Crystal	Symmetry	Theory	Result
ScHf$_{2}$ZnN	P4/mmm, tetragonal	r2SCAN	interband ε$_{2}$ at 0.5 eV 0.46; interband ε$_{2}$ at 0.75 eV 1.7; interband ε$_{2}$ at 1 eV 6.1; interband ε$_{2}$ at 1.25 eV 15; interband ε$_{2}$ at 1.5 eV 20; interband ε$_{2}$ at 2 eV 18
LaPd$_{2}$Sb$_{2}$	I4/mmm, tetragonal	r2SCAN	interband ε$_{2}$ at 0.5 eV 22; interband ε$_{2}$ at 0.75 eV 42; interband ε$_{2}$ at 1 eV 31; interband ε$_{2}$ at 1.25 eV 21; interband ε$_{2}$ at 1.5 eV 16; interband ε$_{2}$ at 2 eV 16
YSc$_{2}$Ga$_{6}$	P6/mmm, hexagonal	r2SCAN	interband ε$_{2}$ at 3 eV 17; interband ε$_{2}$ at 5 eV 9.5
Mg$_{3}$AgZn	Cmcm, orthorhombic	r2SCAN	interband ε$_{2}$ at 0.5 eV 54; interband ε$_{2}$ at 0.75 eV 35; interband ε$_{2}$ at 1 eV 49; interband ε$_{2}$ at 1.25 eV 39; interband ε$_{2}$ at 1.5 eV 43; interband ε$_{2}$ at 2 eV 14
Mg2CuGa	P21/m	r2SCAN	interband ε$_{2}$ at 0.5 eV 84; interband ε$_{2}$ at 0.75 eV 47; interband ε$_{2}$ at 1 eV 34; interband ε$_{2}$ at 1.25 eV 23; interband ε$_{2}$ at 1.5 eV 22; interband ε$_{2}$ at 2 eV 25
BaTaS3	Pm-3m	r2SCAN	interband ε$_{2}$ at 3 eV 11; interband ε$_{2}$ at 5 eV 4.3
La$_{8}$IrCu$_{2}$	C2/m, monoclinic	r2SCAN	interband ε$_{2}$ at 3 eV 11; interband ε$_{2}$ at 5 eV 5.6
Ag$_{3}$TeSe$_{2}$	C2/m, monoclinic	r²SCAN+rVV10	interband ε$_{2}$ at 3 eV 6.6; interband ε$_{2}$ at 5 eV 6.7
Ca4GeAs	P4/mmm	r2SCAN	interband ε$_{2}$ at 0.5 eV 0.40; interband ε$_{2}$ at 0.75 eV 0.14; interband ε$_{2}$ at 1 eV 0.11; interband ε$_{2}$ at 1.25 eV 0.09; interband ε$_{2}$ at 1.5 eV 1.7; interband ε$_{2}$ at 2 eV 4.2
V$_{2}$WIr$_{3}$	P4/mmm, tetragonal	r2SCAN	interband ε$_{2}$ at 3 eV 28; interband ε$_{2}$ at 5 eV 12
CaMoB$_{3}$	P2$_{1}$/m, monoclinic	r2SCAN	interband ε$_{2}$ at 0.5 eV 50; interband ε$_{2}$ at 0.75 eV 43; interband ε$_{2}$ at 1 eV 26; interband ε$_{2}$ at 1.25 eV 21; interband ε$_{2}$ at 1.5 eV 21; interband ε$_{2}$ at 2 eV 18
Mg$_{6}$AgAl$_{2}$	P$\bar{6}$2m, hexagonal	r2SCAN	interband ε$_{2}$ at 0.5 eV 139; interband ε$_{2}$ at 0.75 eV 80; interband ε$_{2}$ at 1 eV 43; interband ε$_{2}$ at 1.25 eV 63; interband ε$_{2}$ at 1.5 eV 49; interband ε$_{2}$ at 2 eV 22